Calculated properties

cubic HgCs in Pm-3m, No. 221
functional: HSE06
calculated bandgap: 0.0 eV

Ca2CuNiN2 in Pmmm
functional: r2SCAN
calcium electric field gradient (V$_{zz}$): -2.67 ×10²¹ V/m²
calcium electric field gradient (EFG) asymmetry parameter: 0.84
size of the Ca NMR quadrupolar coupling C$_{Q}$: 2.63 MHz
highest NQR transition frequency for Ca: 0.521 MHz
copper electric field gradient (V$_{zz}$): -10.2 ×10²¹ V/m²
copper electric field gradient (EFG) asymmetry parameter: 0.21

orthorhombic SnPdY$_{2}$ in Amm2, No. 38
functional: r2SCAN
density of electronic states at ε$_{F}$: 0.48 per eV per atom

Cs2ZrSnTe4 in Pbcm
functional: r2SCAN+rVV10
mass per unit volume: 5.44 g/cm3
decomposition energy (negative if stable): 3 meV per atom
cohesive energy: 3.65 eV/atom

tetragonal InRhSc$_{2}$ in P4/mmm, No. 123
functional: r2SCAN
minimum Sc–Rh interatomic distance: 2.78 Å
minimum Sc–In interatomic distance: 3.16 Å

SrCa2P in R-3m
functional: r2SCAN+rVV10
plasma frequency ω$_{p}$: 1.80 eV
rms electron group velocity at E$_{F}$: 3.90 ×10⁵ m/s
interconnect figure of merit ρλ: 62.2 ×10⁻¹⁶ Ω m²
lowest free-carrier plasma energy: 1.62 eV
highest plasma frequency ω$_{p}$ in any direction: 1.88 eV
figure of merit ρλ along the optimal transport axis: 56.3 ×10⁻¹⁶ Ω m²

Cu2SO4 in C2/c
functional: r2SCAN
splitting of the top two valence bands: 0.18 eV

Sr2SeS in P4/mmm
functional: HSE06
calculated bandgap: 3.2 eV

Dy1 Pt3 Si2 in C2/m
functional: r2SCAN
bulk modulus B$_{0}$: 180 GPa

orthorhombic GaHfSi in Imma, No. 74
functional: SG4
ΔE$_{f}$: -0.3 eV/atom

orthorhombic Sc$_{4}$Sb$_{3}$Se in Pmm2, No. 25
functional: r2SCAN
bulk modulus B$_{0}$: 72 GPa

monoclinic Zn$_{4}$SbPN$_{6}$ in Cm, No. 8
functional: PBEsol
avg. distance from P to its 4 NNs: 1.674 Å
avg. distance from Sb to its 4 NNs: 2.001 Å

CoPdNi4 in Cmmm, +1.5% biaxial strain in the (001) plane
functional: PBEsol
calculated bandgap: 0.0 eV

PdSb$_{2}$(111) on Ni(111)
functional: r2SCAN+rVV10
work of separation: 2.65 J/m2
shortest nearest-neighbour distance across the interface: 2.43 Å

trigonal NaKTeCl$_{6}$ in P312, No. 149
functional: r2SCAN+rVV10
ab-plane effective electron mass: 2.7 mₑ
electron effective mass along the c axis: 1.4 mₑ

In$_{3}$ZrHf$_{2}$, (010) thin film, approximately 13 Å in thickness, {110}-oriented in the parent tetragonal frame, tin in place of the outermost indium
functional: HSE06
vacuum work function: 3.7 eV

orthorhombic BiK$_{2}$F$_{5}$ in Pnma, No. 62
functional: r2SCAN
electron effective mass along the a axis: 0.76 mₑ
electron effective mass along the c axis: 1.3 mₑ
electron effective mass along b: 1.9 mₑ

monoclinic Sc$_{4}$CPS$_{2}$ in P2/m, No. 10
functional: r2SCAN
width of the energy range where the principal components of Re ε differ in sign: 0.00 eV
mean imaginary dielectric constant ε₂ due to interband transitions at wavelengths of 800 to 2500 nm: 1.1

monoclinic MnCuSr$_{3}$O$_{6}$ in C2/c, No. 15
functional: r2SCAN+U
remark: without scattering by spins
κ$_{ph}$,a (300 K, r2SCAN+U BTE): 5.36 W/(m·K)
κ$_{lat}$,b (300 K, BTE, r²SCAN+U): 3.91 W/(m·K)
lattice thermal conductivity along the c axis at 300 K (BTE, r2SCAN+U): 5.89 W/(m·K)
lattice thermal conductivity along the most conductive direction at 300 K (BTE, r2SCAN+U): 6.34 W/(m·K)
κ$_{l}$,avg (300 K, isotopically pure, BTE, r²SCAN+U): 5.09 W/(m·K)

orthorhombic PdNa$_{2}$O$_{2}$ in Immm, No. 71, H interstitial (H$_{i}$), optimal growth conditions for forming the defect
functional: r2SCAN with HSE06 band edges
formation energy with the Fermi level at midgap: 2.14 eV

monoclinic C$_{5}$H$_{7}$N$_{3}$O$_{3}$ in P2$_{1}$/c, No. 14
functional: r2SCAN+rVV10
minimum H–N interatomic distance: 1.01 Å
minimum C–H interatomic distance: 1.08 Å
minimum O–N interatomic distance: 1.24 Å
minimum C–N interatomic distance: 1.33 Å

Co3(AsO4)2·8H2O in C2/m
functional: r2SCAN+U+rVV10
arsenic electric field gradient (V$_{zz}$): 3.35 ×10²¹ V/m²
arsenic electric field gradient (EFG) asymmetry parameter: 0.86
size of the As NMR quadrupolar coupling C$_{Q}$: 25.2 MHz
highest NQR transition frequency for As: 14.0 MHz

tetragonal CoFe$_{2}$ in I4/mmm, No. 139
functional: r2SCAN
worst-axis resistivity scaling figure of merit ρ$_{0}$ × λ: 11.4 ×10⁻¹⁶ Ω m²
current spin polarisation P: 70 %

rhombohedral Zn$_{2}$HgMg$_{2}$Te$_{5}$ in R3m, No. 160, [0001], [11-20] shear strain component = +6.75%
functional: PET-OMAD-S (machine-learned potential)
lowest zone-center optical phonon frequency (negative if imaginary): 15.74 cm^-1